DFT results

## Li4NAt in Pbcm
r2SCAN meta-GGA results
E_hull: 27 meV atom⁻¹
ρ_calc: 3.70 g/cc
SOC-corrected formation energy: -0.644 eV per atom

## LiMg4Fe2H13 in P63/mmc
r2SCAN meta-GGA results
mean Li Bader volume: 3.8 Å³
mean Mg Bader volume: 5.4 Å³
mean Fe Bader volume: 11.6 Å³
mean H Bader volume: 8.2 Å³

## tetragonal Ba₂Au₅Ga₃ in P4̄m2
r2SCAN meta-GGA results
CIE 1976 lightness: 82
redness (a*): 2
b* coordinate in CIELAB colour space: 5
C*ab: 6

## trigonal LiScVCl₆ in P3̄1c
r2SCAN+U results
mean combined spin moment of each V atom and the polarization it induces: 3 Bohr magnetons

## ZrCo5Ga7 in Imm2
r2SCAN meta-GGA results
number of 4d electrons per zirconium atom in filled states: 3.1
centroid of the occupied Zr 4d PDOS (EF = 0): -2.59 eV
number of 3d electrons per cobalt atom in filled states: 7.8
centroid of the occupied Co 3d PDOS (EF = 0): -2.39 eV
number of 4s electrons per gallium atom in filled states: 1.1
centroid of the occupied Ga 4s PDOS (EF = 0): -7.14 eV

## cubic Sr₂HfRuO₆ in Fm3̄m
r2SCAN meta-GGA results
μ_Ru: 1.13 Bohr magnetons
μ_O: 0.08 Bohr magnetons

## monoclinic lithium orthoantimonate (Li₃SbO₄) in P2/c, negative charge carriers (e⁻)
r2SCAN+SOC results
max. power factor/τ (T = 300 K): 3.1 ×10¹⁰ W/(m K² s)
max. power factor/τ (T = 600 K): 8.5 ×10¹⁰ W/(m K² s)
max. power factor/τ (T = 900 K): 15 ×10¹⁰ W/(m K² s)

## K2AmCl6 in P21/c
r2SCAN+rVV10 results
effective mass mn* for electrons 7° away from the a axis: 5.2 mₑ
electron effective mass along a direction 7° from the reciprocal axis c*: 10 mₑ
me* along b: 12 mₑ